DFT results

With LDA, we obtain for CsKS (space group F-43m) a conventional cell volume of 437.6 Å³ and a number of formula units Z of 4. With r2SCAN, we obtain for Rb2AcYTe2S2 (space group P2/m) a conventional cell volume of 289.2 Å³ and a number of atoms in the cell of 8. Calculations on Zr3BC3 (space group P4/mmm) with PET-OMAD-S (machine-learned potential) yield a conventional cell volume (Z = 1) of 84.16 Å³. With r2SCAN, we obtain for the Hf-Ta-Ru compound Hf4TaRu5 (space group P4/mmm) a conventional cell volume of 166.0 Å³ and a number of formula units Z of 1. With PBEsol, we obtain for MnPb (space group P213) a conventional cell volume of 155.7 Å³ and a number of formula units Z of 4. Calculations on NaCl-type LuBi with r2SCAN+rVV10 yield a conventional cell volume (Z = 4) of 234.6 Å³. With PBE, we obtain for Pt3PdGeSi3 (space group Pm) a conventional cell volume of 125.4 Å³, a number of atoms in the cell of 8 and a volume per atom of 15.68 Å³. With r2SCAN, we obtain for the Sr-Zn-Ga compound SrZnGa (space group P6_3/mmc) a conventional cell volume of 151.5 Å³ and a number of atoms in the cell of 6. Calculations on Rb3BiSe3 (space group P213) with r2SCANh yield a conventional cell volume of 1068 Å³, a number of atoms in the cell of 28 and a volume per atom of 38.16 Å³. Calculations on the Ca-Ir-Al compound CaIrAl3 (space group I4mm) with PET-OMat-S (machine-learned potential) yield a conventional cell volume (Z = 2) of 198.8 Å³. With PET-MAD-S 1.6 (machine-learned potential), we obtain for Mg2Hg2Se3Te (space group Cm) a conventional cell volume of 473.0 Å³, a number of atoms in the cell of 16 and a volume per atom of 29.56 Å³. Calculations on the Ho-Ti-Al compound HoTi2Al (space group P6_3/mmc) with r2SCAN yield a conventional cell volume of 173.4 Å³ and a number of atoms in the cell of 8.